Calculated properties

formula	space group	method	result
orthorhombic intermetallic Sc2CoNi2	Immm	r2SCAN	average Bader volume of Sc 11.4 Å³; average Bader volume of Co 17.6 Å³; average Bader volume of Ni 17.9 Å³
triclinic intermetallic In6GaSn	P-1	r2SCAN	average Bader volume of In 25.8 Å³; average Bader volume of Ga 22.8 Å³; average Bader volume of Sn 29.5 Å³
BaSr2Mg	I4/mmm	r2SCAN	average Bader volume of Ba 41.3 Å³; average Bader volume of Sr 49.6 Å³; average Bader volume of Mg 56.5 Å³
orthorhombic Sr4MnPdO8 (strontium manganese palladium oxide)	Cmmm	r2SCAN+U	average Bader volume of Sr 16.1 Å³; average Bader volume of Mn 6.5 Å³; average Bader volume of Pd 10.2 Å³; average Bader volume of O 13.2 Å³
HfZr3C2S2	P3m1	r2SCAN	average Bader volume of Hf 12.3 Å³; average Bader volume of Zr 12.7 Å³; average Bader volume of C 14.9 Å³; average Bader volume of S 21.3 Å³
rhombohedral Cs2Cu3MnF12 (cesium copper manganese fluoride)	R-3m	r2SCAN+U	average Bader volume of Cs 37.5 Å³; average Bader volume of Cu 9.0 Å³; average Bader volume of Mn 6.2 Å³; average Bader volume of F 14.3 Å³
trigonal intermetallic CaLaMg2In2	P-3m1	r2SCAN	average Bader volume of Ca 16.4 Å³; average Bader volume of La 26.7 Å³; average Bader volume of Mg 11.4 Å³; average Bader volume of In 50.6 Å³
monoclinic Bi2MgNiO6 (bismuth magnesium nickel oxide)	P21/c	r2SCAN+U	average Bader volume of Bi 15.1 Å³; average Bader volume of Mg 4.6 Å³; average Bader volume of Ni 8.4 Å³; average Bader volume of O 12.4 Å³
tetragonal NaHg2TcO4 (sodium mercury technetium oxide)	I-4m2	r2SCAN+rVV10	average Bader volume of Na 8.9 Å³; average Bader volume of Hg 42.7 Å³; average Bader volume of Tc 10.7 Å³; average Bader volume of O 18.9 Å³
orthorhombic intermetallic Er5Bi3	Pnma	r2SCAN+rVV10	average Bader volume of Er 20.6 Å³; average Bader volume of Bi 40.1 Å³
hexagonal B1 Ca1 Si1	P-6m2	r2SCAN	average Bader volume of Ca 13.2 Å³; average Bader volume of Si 14.9 Å³; average Bader volume of B 19.5 Å³
tetragonal intermetallic FeNiIrZn	I-4m2	r2SCAN	average Bader volume of Fe 10.1 Å³; average Bader volume of Ni 11.5 Å³; average Bader volume of Ir 18.7 Å³; average Bader volume of Zn 10.3 Å³
monoclinic Ba1 F2 Mn1 O4 P1	P21/c	r2SCAN+U	average Bader volume of Ba 23.5 Å³; average Bader volume of Mn 7.7 Å³; average Bader volume of P 2.8 Å³; average Bader volume of O 14.6 Å³; average Bader volume of F 13.0 Å³
orthorhombic Sc2InSe4 (scandium indium selenide)	Cmcm	r2SCAN	average Bader volume of Sc 10.8 Å³; average Bader volume of In 20.9 Å³; average Bader volume of Se 31.0 Å³
tetragonal BaMg2Hf2O7 (barium magnesium hafnium oxide)	I4/mmm	r2SCAN	average Bader volume of Ba 22.5 Å³; average Bader volume of Mg 4.7 Å³; average Bader volume of Hf 9.7 Å³; average Bader volume of O 14.4 Å³
orthorhombic intermetallic CaAuGaAl	Cmc21	r2SCAN	average Bader volume of Ca 13.5 Å³; average Bader volume of Au 30.9 Å³; average Bader volume of Ga 21.2 Å³; average Bader volume of Al 13.1 Å³
orthorhombic intermetallic LaYRhCu	Amm2	r2SCAN	average Bader volume of La 22.9 Å³; average Bader volume of Y 17.6 Å³; average Bader volume of Rh 27.5 Å³; average Bader volume of Cu 23.3 Å³
orthorhombic intermetallic Mg5Ir2Cu	Pbam	r2SCAN	average Bader volume of Mg 5.8 Å³; average Bader volume of Ir 37.2 Å³; average Bader volume of Cu 24.4 Å³
hexagonal intermetallic Zr7Bi2	P-62m	r2SCAN	average Bader volume of Zr 21.0 Å³; average Bader volume of Bi 33.5 Å³
monoclinic MgFeSnF6 (magnesium iron tin fluoride)	C2	r2SCAN+U	average Bader volume of Mg 4.5 Å³; average Bader volume of Fe 10.0 Å³; average Bader volume of Sn 20.4 Å³; average Bader volume of F 15.4 Å³
Fe3In2S2	R-3m	r2SCAN	average Bader volume of Fe 12.4 Å³; average Bader volume of In 20.2 Å³; average Bader volume of S 21.0 Å³
tetragonal intermetallic Mn2Al	I4/mmm	r2SCAN	average Bader volume of Mn 14.5 Å³; average Bader volume of Al 11.6 Å³
PbInS2Cl	P21/m	r2SCAN+rVV10	average Bader volume of Pb 27.8 Å³; average Bader volume of In 16.9 Å³; average Bader volume of S 28.0 Å³; average Bader volume of Cl 33.1 Å³
hexagonal Y3Se (yttrium selenide)	P-6m2	r2SCAN+rVV10	average Bader volume of Y 28.4 Å³; average Bader volume of Se 30.0 Å³